Computed values

crystal & symmetry & system & functional & remark & result \\
\hline
tetragonal ThPd2Ge2 (thorium palladium germanide) & I4/mmm & - & r2SCAN & - & plasma energy (a) 4.4 eV; plasma energy (c) 6.2 eV \\
monoclinic DyTiO3Cl & C2/m & electron carriers & r2SCAN + SOC & The electrons are so heavy that they may hop rather than move in bands, which the calculation assumes & highest power factor over relaxation time (300 K) 8.7 ×10¹⁰ W/(m K² s); highest power factor over relaxation time (600 K) 13 ×10¹⁰ W/(m K² s); highest power factor over relaxation time (900 K) 15 ×10¹⁰ W/(m K² s) \\
trigonal BiGaWO6 (bismuth gallium tungsten oxide) & P312 & - & PET-OMAD-S+D3(BJ) (machine-learned potential) & - & elastic constant C44 68.14 GPa; Poisson's ratio (Hill average) 0.310; longitudinal speed of sound in a polycrystal 5.182 km/s; transverse speed of sound in a polycrystal 2.719 km/s; elastic Debye temperature 390.7 K \\
GaAlSe3 & Cc & - & r2SCAN+rVV10 & - & nearest neighbours (Al–Se) 2.32 Å; nearest neighbours (Ga–Se) 2.34 Å \\
orthorhombic Ca5Sn2As6 (calcium tin arsenide) & Pbam & - & r2SCAN+rVV10 & - & field gradient Vzz (Sn) -2.55 ×10²¹ V/m²; field gradient's asymmetry (Sn) 0.74 \\
clinobarylite (BaBe2Si2O7) & - & Li_Be center, optimal growth conditions for forming the defect & r2SCAN with HSE06 band edges & - & formation energy with Fermi level at valence band top (charge +1) 1.63 eV; formation energy with Fermi level at valence band top (charge 0) 1.74 eV; formation energy with Fermi level at valence band top (charge -1) 3.58 eV \\
monoclinic C6H6N2OS2 & P21 & - & r2SCAN+rVV10 & - & distance to the next valence band 0.10 eV \\
monoclinic KGdPdO3 (potassium gadolinium palladium oxide) & C2/m & - & r2SCAN & - & magnetic moment 0.00 μB/atom \\
monoclinic BaAgScSeS2 & P21/m & elements: metals & r2SCAN & - & energy of the cheapest swap of two unlike atoms 1.34 eV \\
Li4Al3NbO8 & P63/mmc & - & r2SCAN & - & volume 8.4 Å³/atom \\
hexagonal intermetallic BaNi2Ga & P63/mmc & - & r2SCAN & - & interband ε2 (3 eV) 10; interband ε2 (5 eV) 4.9 \\
triclinic C13H17NO2S & P-1 & - & r2SCAN+rVV10 & - & electron effective mass 12.00 m_e \\
triclinic La2MgWO6 (lanthanum magnesium tungsten oxide) & P-1 & - & r2SCAN+U & - & formation energy -3.17 eV/atom \\
AgBC4N4 & P-43m & -1.6% uniaxial strain along [001] & PBEsol & - & volume 18.4 Å³/atom \\
C15H8O4 & P-1 & - & r2SCAN+rVV10 & - & nearest neighbours (H–O) 1.00 Å; nearest neighbours (C–H) 1.08 Å; nearest neighbours (C–O) 1.23 Å; nearest neighbours (C–C) 1.38 Å \\
orthorhombic intermetallic Rb5KAu6 & Immm & - & r2SCAN & - & nearest neighbours (K–Au) 3.44 Å; nearest neighbours (Rb–Au) 3.49 Å \\